Simulation summary

r2SCAN meta-GGA gives the (010) facet of Ba₇In₃O₂ (space group Cmmm, orthorhombic) a surface energy of 0.43 J/m2.
r2SCAN meta-GGA predicts that LaY₂Cu₂Al₇ (space group R-3m, rhombohedral) has a field gradient Vzz (Cu) of -0.64 ×10²¹ V/m², a field gradient's asymmetry (Cu) of 0.00, a quadrupole coupling size (Cu) of 3.42 MHz and a highest NQR line (Cu) of 1.71 MHz.
HSEsol gives Li₂Ca₂BrCl₅ (space group P1, triclinic) a lowest optical phonon at the zone centre (negative if imaginary) of 64.24 cm⁻¹.
HSE06+BSE predicts that α-beryllium oxide (shear strain of +3.6% between the [11-20] and [1-100] directions) has a binding energy of the lowest direct exciton of 0.655 eV, an energy of the lowest bright exciton of 8.899 eV and a refractive index at 589 nm with excitons of 1.791. When unstrained BeO (hexagonal, P63mc) is measured, the refractive index is 1.719 (293 K). When unstrained BeO (wurtzite, P63mc) is measured, the exciton binding energy is 175 meV.
r2SCAN meta-GGA gives Ti3Sn7O20 (space group Cmmm) an electron Frohlich coupling of 2.95, an electron polaron binding of 245 meV, an electron polaron mass of 3.3 m_e and a mean longitudinal polar phonon of 80 meV.
r2SCAN meta-GGA predicts that LaRuGa₄ (space group Pmma, orthorhombic) has a states at the Fermi level per eV per atom of its element (La 5d) of 0.38, a states at the Fermi level per eV per atom of its element (La 4f) of 0.096, a states at the Fermi level per eV per atom of its element (Ru 4d) of 0.56, a states at the Fermi level per eV per atom of its element (Ga 4s) of 0.025 and a states at the Fermi level per eV per atom of its element (Ga 4p) of 0.26.
r2SCAN+rVV10 predicts that CuTe₃ (space group R-3m, rhombohedral) has a states at Fermi level with spin-orbit coupling of 0.52 per eV per atom.
MACE-MPA-0 (machine-learned potential) predicts that Ti₂Ag (space group I4/mmm, tetragonal) ([100] axis strained uniaxially by -2%) (remark: without LO-TO splitting) has a highest zone-center phonon of 283 cm-1.
r2SCAN with HSE06 band edges gives the point defect v_Rb in rubidium dihydrogen phosphite (RbH₂PO₃) (space group P2₁/c, monoclinic) (Wyckoff 4e, x = 0.4, y = 0.24, z = 0.49) (remark: further charges may be stable) a transition level above valence band (0/-1) of 2.39 eV and a transition level below conduction band (0/-1) of 5.71 eV.
r2SCAN+rVV10 gives Ra6S5 (space group C2/m) a formation energy of -2.03 eV/atom.
GFN1-xTB (tight binding) predicts that Ge2Si (space group I-4m2) has a volume of 23.5 Å³/atom.
r2SCAN meta-GGA gives CaLaRhGe2 (space group C2/m) a nearest neighbours (Ge–Ge) of 2.47 Å, a nearest neighbours (Rh–Ge) of 2.48 Å, a nearest neighbours (La–Rh) of 3.01 Å and a nearest neighbours (Ca–Ge) of 3.08 Å.
r2SCAN meta-GGA predicts that La₂CoAuC (space group P4/mmm, tetragonal) has a shear modulus of 39.0 GPa, a Young's modulus of 103 GPa, a Poisson ratio of 0.32, a density of 8.56 g/cm³, a hydrostatic bulk modulus of 92.2 GPa and a universal anisotropy index of 1.8.
r2SCAN meta-GGA gives SrSbO2F (space group P21/m) a computed least direct gap of 3.45 eV and a computed band gap with spin-orbit coupling of 3.32 eV.
DFT (PBEsol) gives Mg₂Pt₅Cu (space group I4/mmm, tetragonal) a lowest optical phonon at the zone centre (negative if imaginary) of 81.32 cm⁻¹, a resistivity from phonons at 300 K (in the basal plane) of 9.459 μΩ cm, a resistivity from phonons at 300 K (along c) of 10.12 μΩ cm, an electron-phonon coupling constant λ of 0.285 and an electrons' mean free path at 300 K of 11.27 nm.
r2SCAN meta-GGA predicts that Zr₃Ta₂Ga₃ (space group P6₃/mcm, hexagonal) has an elastic constant (C11) of 275 GPa, an elastic constant (C12) of 106 GPa, an elastic constant (C13) of 59.4 GPa, an elastic constant (C33) of 305 GPa and an elastic constant (C44) of 84.4 GPa.
r2SCAN meta-GGA predicts that BiAu₅S₄ (space group P-1, triclinic) has an electron density of states mass of 0.67 m_e, an effective density of conduction states at 300 K of 1.4e+19 per cm³, a distance to the next conduction band of 0.33 eV, a hole mass of 0.72 m_e, a hole density of states mass of 0.82 m_e and an effective density of valence states at 300 K of 1.9e+19 per cm³.
HSE06 hybrid DFT predicts that the point defect Lu_Na in sodium lutetium sulfide (NaLuS₂) (space group R-3m, rhombohedral) (remark: further charges may be stable) has a transition level above valence band (+2/+1) of 3.08 eV, a transition level below conduction band (+2/+1) of 0.20 eV, a transition level above valence band (+1/0) of 3.23 eV and a transition level below conduction band (+1/0) of 0.05 eV.
r2SCAN+rVV10 gives La₄SbP₂Se (space group P2/m, monoclinic) a mean Bader basin volume (La) of 23.1 Å³, a mean Bader basin volume (Sb) of 41.5 Å³, a mean Bader basin volume (P) of 33.4 Å³ and a mean Bader basin volume (Se) of 34.9 Å³.
SCAN predicts that silver indium telluride (AgInTe₂) (space group I-42d, tetragonal) (remark: doubtful: it includes the strain energy of another functional's geometry) has a formation energy of -0.31 eV/atom. In experiments on it, the formation enthalpy is -123 kJ/mol, or -0.3187 eV/atom.
r2SCAN meta-GGA predicts that Ti₂MoC₃ (space group P6₃/mmc, hexagonal) has a shear modulus of 216 GPa and a Young's modulus of 521 GPa.
BLYP predicts that ScSbS₃ (space group R3c, rhombohedral) has a formation energy of -1.20 eV/atom.
r2SCAN meta-GGA gives Cr3Si-type Nb₃Pt (calculated at 300 K) a frequency below which heat is carried (50%) of 90 cm-1 and a frequency below which heat is carried (90%) of 221 cm-1.
r2SCAN meta-GGA gives Zn₂Be₂Se₃S (space group Pmn2₁, orthorhombic) a bulk modulus of 75 GPa.